formula & symmetry & system & functional & remark & result & experiment \\
\hline
BaSrSTe & R3m & - & r2SCAN+rVV10 & - & theoretical energy gap 1.89 eV & - \\
orthorhombic NaY(BH$_4$)$_4$ & #63 & p-type carriers & r2SCAN+SOC & - & Seebeck coefficient S at T = 600 K and doping concentration 1e+18 cm⁻³ 792 μV/K; Seebeck coefficient S at T = 600 K and doping concentration 1e+19 cm⁻³ 594 μV/K; Seebeck coefficient S at T = 600 K and doping concentration 1e+20 cm⁻³ 395 μV/K; Seebeck coefficient S at T = 600 K and doping concentration 1e+21 cm⁻³ 194 μV/K & - \\
amorphous Si74Zr18B8 oxide & - & - & r2SCAN with HSE06's shift & a learned potential made the glass & theoretical Tauc gap energy E$_T$ 6.062 eV; n(633 nm) 1.565 & - \\
hexagonal La$_3$CuSiS$_7$ & #173 & copper on the lanthanum site (CuLa), defect formation energy minimized over growth conditions & r2SCAN with HSE06 band edges & - & defect formation energy at the valence band maximum (q = -1) 3.04 eV; defect formation energy at the valence band maximum (q = -2) 4.08 eV & - \\
amorphous Fe$_{0.73}$B$_{0.14}$Sc$_{0.13}$ alloy & - & - & r²SCAN & a learned potential made the glass & isochoric specific heat capacity from harmonic phonons at 100 K 0.254 J/g·K; isochoric specific heat capacity from harmonic phonons at 150 K 0.350 J/g·K; isochoric specific heat capacity from harmonic phonons at 200 K 0.404 J/g·K; isochoric specific heat capacity from harmonic phonons at 250 K 0.437 J/g·K; isochoric specific heat capacity from harmonic phonons at room temperature 0.457 J/g·K; isochoric specific heat capacity from harmonic phonons at 400 K 0.481 J/g·K & - \\
CuAu-ordered CuInS2 & P-4m2 & - & PBEsol & - & K$_0$ 77 GPa & CuInS2 (chalcopyrite, I-42d): bulk modulus = 71.1 GPa \\
triclinic MgGa$_2$SeS$_2$Te & #1 & - & rMS-RPBEl & - & formation enthalpy -0.72 eV per atom & - \\
tetragonal CoRh$_4$Pt & #123 & - & r²SCAN & - & width of the photon-energy range with hyperbolic dispersion 0.00 eV; average interband contribution to Im(ε) in the 800–2500 nm range 86 & - \\
tetragonal CoPd$_2$Au & #123 & - & r²SCAN & - & net magnetization 0.66 μ_B/atom & - \\
tetragonal Li$_4$Tl$_3$Pb & #139 & - & r²SCAN & - & Tl 6s partial density of states at the Fermi level per eV per Tl atom 0.081; Tl 6p partial density of states at the Fermi level per eV per Tl atom 0.48; Pb 6s partial density of states at the Fermi level per eV per Pb atom 0.050; Pb 6p partial density of states at the Fermi level per eV per Pb atom 0.52 & - \\
Na2Cr(AsO4)(CO3) & P21/m & - & r2SCAN+U & - & formation enthalpy -1.93 eV per atom & - \\
tetragonal LuNbOs$_2$ & #123 & - & r²SCAN & - & mean Lu Bader volume 12.8 Å3; mean Nb Bader volume 12.2 Å3; mean Os Bader volume 21.9 Å3 & - \\
monoclinic KCoTaS$_3$ & #11 & - & r²SCAN & - & intraband plasma frequency 1.45 eV; Fermi velocity v$_F$ (rms) 3.18 ×10⁵ m/s; bulk resistivity × electron mean free path 77.7 ×10⁻¹⁶ Ω m²; minimum plasma energy ħω_p 0.29 eV; ω$_p$,max 2.21 eV; resistivity scaling figure of merit ρλ for the best axis 35.7 ×10⁻¹⁶ Ω m² & - \\
tetragonal ZrTi$_3$Zn$_4$ & #123 & - & r²SCAN & - & density of electronic states at ε$_F$ 0.22 per eV per atom & - \\
Ba2Ag & I4/mmm & - & r²SCAN & - & lowest q = 0 optical phonon frequency ν$_{opt}$ (minus sign if imaginary) 49.48 cm^-1 & - \\
cubic PdAu$_7$ & #225 & - & r²SCAN & - & smallest gold–gold separation d$_{min}$ 2.90 angstrom; distance between the nearest palladium and gold atoms 2.90 angstrom & - \\